Q: What does WC give for tetragonal CdSc2Ag in P4/mmm?
A: The electronic density of states near the Fermi level (within about 0.2 eV) is 1.015 states/eV per atom and the Fermi velocity averaged over the Fermi surface is 2.709 10⁵ m/s.

Task: estimate the r²SCAN+rVV10 result for hexagonal CsK3ZnBi2 in P6_3/mmc.
Answer: main component Vzz of the EFG tensor at Cs 0.62 ×10²¹ V/m², quadrupole asymmetry parameter for cesium 0.00, absolute value of eQV_zz/h at the cesium nucleus 0.051 MHz, highest nuclear quadrupole resonance frequency of cesium 0.011 MHz, main component Vzz of the EFG tensor at Zn -14.4 ×10²¹ V/m² and quadrupole asymmetry parameter for zinc 0.00

Task: estimate the r²SCAN result for rhombohedral BiCd2SbO6 in R3.
Answer: electron DOS effective mass 0.72 m_e, effective density of states in the conduction band at 300 K 1.5e+19 cm^-3, energy difference between the first and second conduction bands 2.15 eV, hole eff. mass 2.1 m_e, hole density-of-states effective mass 4.9 m_e and NV (300 K) 2.8e+20 cm^-3

Q: What does HSE06+SOC give for p-type carriers in triclinic CeHf7O16 in P1?
A: The Seebeck coefficient at 600 K and a carrier concentration of 1e+18 cm⁻³ is 737 μV/K, the Seebeck coefficient at 600 K and a carrier concentration of 1e+19 cm⁻³ is 539 μV/K, the Seebeck coefficient at 600 K and a carrier concentration of 1e+20 cm⁻³ is 343 μV/K and the Seebeck coefficient at 600 K and a carrier concentration of 1e+21 cm⁻³ is 164 μV/K.

Task: estimate the r²SCAN result for Ca2Ni3Sn5 in Ibam.
Answer: atomic volume 21.0 Å3/atom

Task: estimate the r²SCAN+rVV10 shifted to the HSE06 gap result for TlBr2F in C2/m.
Answer: calculated absorption threshold measured from the band-gap energy 0.22 eV, optical absorption edge at 10 μm⁻¹ (direct transitions only) 3.30 eV, direct contribution to the absorption coefficient at 589 nm 0.00 per μm and ideal PCE at 0.5 μm absorber thickness (direct transitions only) 6.7 %

Q: What does r²SCAN+D3(BJ) give for monoclinic C10H24P2O4 in C2/m (at 2 GPa) (remark: doubtful)?
A: The mh* (harmonic average over directions) is 2.379 m_e.

Q: What does r²SCAN+U give for monoclinic NiPdGaF6 in C2/c (at 600 K)?
A: The lattice thermal conductivity κL in the a direction is 2.0 W m⁻¹ K⁻¹, the lattice thermal conductivity along the b axis is 2.1 W m⁻¹ K⁻¹ and the κL,c is 0.84 W m⁻¹ K⁻¹.

Task: estimate the r²SCAN+rVV10 result for trigonal LiPbBiBr6 in P-31c.
Answer: E_form -1.08 eV atom⁻¹

Task: estimate the HSE06+SOC result for mobile electrons in orthorhombic Cu2HgGeSe2S2 in Fmm2.
Answer: maximum PF/τ at 300 K with a Seebeck coefficient of at least 100 μV/K in magnitude 1.3 ×10¹⁰ W/(m K² s), maximum PF/τ at 600 K with a Seebeck coefficient of at least 100 μV/K in magnitude 3.6 ×10¹⁰ W/(m K² s) and maximum PF/τ at 900 K with a Seebeck coefficient of at least 100 μV/K in magnitude 13 ×10¹⁰ W/(m K² s)

Task: estimate the PBE0 result for a H interstitial defect complexed with a vacancy on the O sublattice in sinoite (disilicon dinitride oxide) (remark: v_O–H_i(+3) is lower with its parts further apart; the atom fills the vacancy).
Answer: transition level (+3/+1) above Ev 0.40 eV

Task: estimate the r²SCAN result for Y2ScSi2 in Immm.
Answer: main component Vzz of the EFG tensor at Y -2.05 ×10²¹ V/m², quadrupole asymmetry parameter for yttrium 0.99, main component Vzz of the EFG tensor at Sc 3.90 ×10²¹ V/m², quadrupole asymmetry parameter for scandium 0.49, absolute value of eQV_zz/h at the scandium nucleus 20.8 MHz and highest nuclear quadrupole resonance frequency of scandium 4.34 MHz

Q: What does r²SCAN+SOC give for tetragonal NH4(HF)4F in I4_1/a?
A: The spin splitting of the valence band is 0.00 meV, the valence-band spin-splitting strength αv is 0.00 eV Å, the conduction-band spin splitting Δc is 0.00 meV and the conduction-band spin-splitting constant α is 0.00 eV Å.

Q: What does HSE06 give for monoclinic RbCu9ZnMnSb4S13 in C2?
A: The calculated VBM–CBM gap is 1.89 eV.

Task: estimate the r²SCAN+rVV10 result for triclinic C11H9FN2O2 in P-1.
Answer: ΔE(VB1–VB2) 0.01 eV

Task: estimate the r²SCAN result for the (001) surface of triclinic barium pyrovanadate in P-1.
Answer: γ_surf 0.44 J m⁻²